DFT results

Compound & Symmetry & System & Method & Result \\
\hline
L12 HfPt3 & Pm-3m & -1.5% biaxial strain in the (001) plane & SevenNet-0 (machine-learned potential) & lowest zone-center optical phonon frequency (negative if imaginary) 49.23 1/cm \\
NbO2F & Cc & - & HSE06+D3(BJ) & lowest zone-center optical phonon frequency (negative if imaginary) 67.16 1/cm \\
HfSi₂GeSe₈ & Cmm2, orthorhombic & - & GGA-PBEsol & lowest zone-center optical phonon frequency (negative if imaginary) -78.20 1/cm \\
perovskite CaSnO₃ & - & - & r²SCAN+D3(BJ) & lowest zone-center optical phonon frequency (negative if imaginary) 103.0 1/cm; orientationally averaged electronic relative permittivity εr,∞ 3.916; mean long-wavelength refractive index 1.979 \\
RbAgC2 & P4/mmm & - & r²SCAN & lowest zone-center optical phonon frequency (negative if imaginary) 42.64 1/cm; orientationally averaged electronic relative permittivity εr,∞ 3.161; mean long-wavelength refractive index 1.778; Δn (ne − no) 0.449 \\
Ba₅Ta₄O₁₅ & P3̄m1, trigonal & uniaxially strained by +1.6% along [11̄00], zero transverse strain & GGA-PBEsol & lowest zone-center optical phonon frequency (negative if imaginary) 55.57 1/cm \\
Co₂FeAl & Fm3̄m, cubic & -2% biaxial strain parallel to (001) & GGA-PBEsol & lowest zone-center optical phonon frequency (negative if imaginary) 247.1 1/cm \\
PdNiGe & P4/nmm, tetragonal & +1.5% (110) biaxial strain, out-of-plane dimension fixed & r²SCAN & lowest zone-center optical phonon frequency (negative if imaginary) 91.21 1/cm \\
ScTeBr & C2/m, monoclinic & - & rVV10 & lowest zone-center optical phonon frequency (negative if imaginary) 31.38 1/cm \\
Cu₂CdSnSe₃Te & Cm, monoclinic & - & PET-OMAD-S+D3(BJ) (machine-learned potential) & lowest zone-center optical phonon frequency (negative if imaginary) 38.53 1/cm \\
MgSc₂Zr & P4mm, tetragonal & - & GGA-PBEsol & lowest zone-center optical phonon frequency (negative if imaginary) 115.5 1/cm; phonon-induced electrical resistivity parallel to the basal plane at 300 K 47.39 μΩ cm; ρc (phonon-limited, 300 K) 103.1 μΩ cm; electron-phonon coupling constant λ 0.329; electron MFP at 300 K 3.537 nm \\
ordered ScAl₀.₅In₀.₅ & Fm3̄m, cubic & - & r²SCAN & lowest zone-center optical phonon frequency (negative if imaginary) 172.2 1/cm \\